Simulation summary

r²SCAN+U predicts that RhNiLi$_{4}$O$_{6}$ (C2, #5) has a shortest Ni–O distance of 1.89 Å, a shortest Rh–O distance of 1.94 Å and a shortest Li–O distance of 2.02 Å. r²SCAN+rVV10 predicts that SnNi$_{2}$Te$_{3}$ (P$\bar{3}$m1, #164) has a ΔE$_{f}$ of -0.23 eV per atom. r²SCAN predicts that Fe$_{6}$Ge$_{2}$P (P$\bar{6}$2m, #189) has an orbital-resolved DOS at E$_{F}$ for Fe 3d (eV⁻¹ per Fe atom) of 0.61, an orbital-resolved DOS at E$_{F}$ for Ge 4s (eV⁻¹ per Ge atom) of 0.044, an orbital-resolved DOS at E$_{F}$ for Ge 4p (eV⁻¹ per Ge atom) of 0.20 and an orbital-resolved DOS at E$_{F}$ for P 3p (eV⁻¹ per P atom) of 0.17. r²SCAN gives Ba2MgSi2O7 (P-421m) a main Raman peak position of 888 cm⁻¹, an integrated intensity of the strongest Raman line as a percentage of the total of 25, a scattering efficiency of the strongest Raman-active phonon of 21 ×10⁻⁹ per cm per sr, a spectrally integrated Raman efficiency (all bands) of 81 ×10⁻⁹ per cm per sr and a mean ε$_{∞}$ of 2.82. r²SCAN gives Bi$_{2}$Ti$_{4}$P (I4/mcm, #140) an orbital-resolved DOS at E$_{F}$ for Ti 3d (eV⁻¹ per Ti atom) of 1.05, an orbital-resolved DOS at E$_{F}$ for Bi 6s (eV⁻¹ per Bi atom) of 0.009, an orbital-resolved DOS at E$_{F}$ for Bi 6p (eV⁻¹ per Bi atom) of 0.27 and an orbital-resolved DOS at E$_{F}$ for P 3p (eV⁻¹ per P atom) of 0.022. r²SCAN gives A15 PtNb$_{3}$ (Pm$\bar{3}$n, #223) (absolute temperature 600 K) (remark: metallic, and in good metals electrons carry most of the heat; by PBEsol + spin-orbit coupling, their part is 2.6 W/(m K) at 300 K; the lattice part leaves out scattering by electrons, so may be too high) a phonon thermal conductivity (κ$_{ph}$) of 6.4 W/(m K), a k$_{L}$ (no isotope scattering) of 6.4 W/(m K), a lattice thermal conductivity of a polycrystal with 100 nm grains of 5.0 W/(m K), a lattice thermal diffusivity of 2.7 mm²/s, a C$_{V}$ per unit volume of 2.37 MJ/(m³ K) and a mode-heat-capacity-weighted average anharmonic linewidth as a percentage of frequency of 1.3. r²SCAN gives BiRh$_{4}$Mg$_{3}$ (R$\bar{3}$m, #166) a Rh 4d orbital occupancy per atom of 8.7, a band center ε_4d − E$_{F}$ of occupied Rh states of -2.25 eV, a Bi 6s orbital occupancy per atom of 1.6, a band center ε_6s − E$_{F}$ of occupied Bi states of -12.30 eV, a Bi 6p orbital occupancy per atom of 3.3 and a band center ε_6p − E$_{F}$ of occupied Bi states of -4.73 eV. r²SCAN gives SnScCuTeSe$_{2}$ (Cmcm, #63) an E_above_hull of 110 meV atom⁻¹, a cohesion energy of 3.94 eV per atom, a density of 5.90 g cm⁻³ and an energy of formation including the spin-orbit interaction of -0.848 eV per atom. HSE12s gives a (100) slab of Mg$_{3}$S$_{2}$Se (Immm, #71) (3.7 Å thick film) a calculated bandgap energy of 3.02 eV. r²SCAN gives a dilute B$_{Si}$ center in NiCo$_{7}$Si$_{16}$ (Fm$\bar{3}$m, #225) a heat of solution ΔH$_{sol}$ at the solubility limit of 1.74 eV and a misfit volume ΔV of -4.7 Å³ per solute atom. PBE0 predicts that antifluorite K$_{2}$O (Fm$\bar{3}$m, #225) has a calculated bandgap energy of 3.84 eV. r²SCAN gives a (10$\bar{1}$0) slab of AlB2-type CrB$_{2}$ (P6/mmm, #191) (terminated by half a plane of Cr, with B beneath) a directionally averaged tensile surface stress of 3.2 N/m. r²SCAN gives Co-P-Ta amorphous alloy (19 at.% P and 16 at.% Ta, balance Co) (remark: a learned potential made the glass; this method failed its lab check) a κ$_{L}$(300 K) of 0.64 W/(m K). r²SCAN gives Ag$_{5}$Sc$_{4}$Y (P4/mmm, #123) an average Bader volume of Y of 17.1 Å3, an average Bader volume of Sc of 12.2 Å3 and an average Bader volume of Ag of 28.2 Å3. r²SCAN+rVV10 gives TcHBrCl$_{6}$ (P1, #1) an antiferromagnetic-to-paramagnetic transition temperature of 31 K, a T$_{MFA}$ of 52 K, a T$_{CW}$ of -62 K, a magnon energy bandwidth of 9.8 meV, a maximum spin-wave velocity of 7.6 km/s and a minimum spin-wave velocity of 1.5 km/s. HSE06 gives AgLaO$_{2}$ (R$\bar{3}$m, #166) a calculated bandgap energy of 4.23 eV.